{"formula": "La₅Np₂S₁₂", "sg": "C2/m, No. 12", "xc": "r2SCAN+rVV10", "net moment [μB/atom]": 0.26}
{"formula": "diamond-cubic germanium", "case": "defect pair of substitutional Al and a Li interstitial", "xc": "HSE", "binding energy (positive if they attract) (Fermi level at the valence band's top) [eV]": 0.34, "binding energy (positive if they attract) (Fermi level at mid-gap) [eV]": 0.34, "binding energy (positive if they attract) (Fermi level at the conduction band's bottom) [eV]": 0.34, "binding energy (positive if they attract) (between neutral defects) [eV]": 1.09}
{"formula": "Hf2SnS4Se2", "sg": "Cm", "xc": "r2SCAN+D3(BJ)", "density [g/cm³]": 5.915, "mean distance to the nearest neighbour [Å]": 2.567, "lattice constant a [Å]": 19.20, "lattice constant b [Å]": 3.684, "lattice constant c [Å]": 6.047, "β of the conventional cell [°]": 90.90}
{"formula": "CaPdAl2", "sg": "Cmcm", "xc": "r²SCAN", "states at the Fermi level per eV per atom of its element (Ca 3d)": 0.33, "states at the Fermi level per eV per atom of its element (Pd 4d)": 0.13, "states at the Fermi level per eV per atom of its element (Al 3p)": 0.42}
{"formula": "V₂GaC(0001) [P6₃/mmc]/CrB₄(001) [Pnnm] interface", "xc": "r2SCAN+rVV10", "work of separation [J/m²]": 4.94, "shortest distance across [Å]": 2.12, "contact potential [eV]": -0.0272}
{"formula": "O₆Sn₂Zr", "sg": "P3̄1m, No. 162", "case": "with the lattice vectors of ZrGe₂O₆", "xc": "GGA-PBEsol", "lowest optical phonon at the zone centre (negative if imaginary) [cm⁻¹]": 54.15}
{"formula": "SrLaIr2Ge4", "sg": "Amm2", "xc": "r²SCAN", "mean Bader basin volume (Sr) [Å³]": 18.2, "mean Bader basin volume (La) [Å³]": 22.1, "mean Bader basin volume (Ir) [Å³]": 23.8, "mean Bader basin volume (Ge) [Å³]": 20.2}
{"formula": "ordered MgSe₀.₇₅S₀.₂₅", "sg": "P6₃/mmc, No. 194", "case": "(0001)-oriented surface", "xc": "r2SCAN+rVV10", "surface ionization energy [eV]": 6.07}
{"formula": "ordered Mg₀.₅Cd₀.₂₅Zn₀.₂₅Te", "sg": "Cm, No. 8", "xc": "evGW@r2SCAN", "computed smallest direct gap [eV]": 3.034}
{"formula": "NbO₇Sn₂Ta", "sg": "Cm, No. 8", "case": "uniaxial strain ∥ [001]: +2%", "xc": "PET-MAD-S 1.6 (machine-learned potential)", "volume [Å³/atom]": 14.3}
{"formula": "Al₄Pt₂Ru", "sg": "R3̄m, No. 166", "xc": "r²SCAN", "volume [Å³/atom]": 15.1}
{"formula": "C10H14Br2ClN", "sg": "P-1", "xc": "r2SCAN+rVV10", "energy above hull [meV/atom]": 129, "cohesive energy [eV/atom]": 4.40, "density [g/cm³]": 1.94}
{"formula": "molybdic anhydride", "sg": "P6₃/m, No. 176", "case": "300 K", "xc": "r²SCAN", "frequency below which heat is carried in 100 nm grains (50%) [cm-1]": 82, "frequency below which heat is carried in 100 nm grains (90%) [cm-1]": 555}
{"formula": "Hf₂N₂S", "sg": "Immm, No. 71", "case": "hole carriers", "xc": "r2SCAN+SOC", "Seebeck coefficient at 300 K (doping 1e+18 per cm³) [μV/K]": 486, "Seebeck coefficient at 300 K (doping 1e+19 per cm³) [μV/K]": 292, "Seebeck coefficient at 300 K (doping 1e+20 per cm³) [μV/K]": 125, "Seebeck coefficient at 300 K (doping 1e+21 per cm³) [μV/K]": 22}
{"formula": "Cl₆MnNa₂Rb", "sg": "P1, No. 1", "xc": "r2SCAN+U+rVV10", "energy above hull [meV/atom]": 87, "density [g/cm³]": 2.55}
{"formula": "RhSn₄", "sg": "I4₁/acd, No. 142", "xc": "r²SCAN", "absorption of a small sphere in water (400 to 700 nm) [μm²/μm³]": 10, "absorption of a small sphere in water (700 to 1350 nm) [μm²/μm³]": 3.8}